compound	symmetry	functional	result
Nb2Zr	I4/mmm	DFT-r2SCAN	mean Bader charge (Zr) 0.82 e; mean Bader charge (Nb) -0.41 e
CuNi4La2As3	P-4m2	DFT-r2SCAN	mean Bader charge (La) 1.55 e; mean Bader charge (Ni) -0.18 e; mean Bader charge (Cu) -0.14 e; mean Bader charge (As) -0.75 e
C24H28N4O4	P-1	r2SCAN+rVV10	mean Bader charge (C) 0.10 e; mean Bader charge (H) 0.06 e; mean Bader charge (O) -0.64 e; mean Bader charge (N) -0.32 e
IrTlBr6	C2/m	r2SCAN+rVV10	mean Bader charge (Tl) 1.04 e; mean Bader charge (Ir) 0.73 e; mean Bader charge (Br) -0.29 e
Al2Au2PdNiTi2	P-4m2	DFT-r2SCAN	mean Bader charge (Ti) 1.49 e; mean Bader charge (Ni) -0.95 e; mean Bader charge (Pd) -1.28 e; mean Bader charge (Au) -1.94 e; mean Bader charge (Al) 1.56 e
Np2I8Br	P1	r2SCAN+rVV10	mean Bader charge (Np) 1.92 e; mean Bader charge (I) -0.40 e; mean Bader charge (Br) -0.63 e
NiMgSi3	Cmmm	DFT-r2SCAN	mean Bader charge (Mg) 1.66 e; mean Bader charge (Ni) -1.15 e; mean Bader charge (Si) -0.17 e
Ga5Co2Ti	I4/mmm	DFT-r2SCAN	mean Bader charge (Ti) 1.20 e; mean Bader charge (Co) -0.36 e; mean Bader charge (Ga) -0.10 e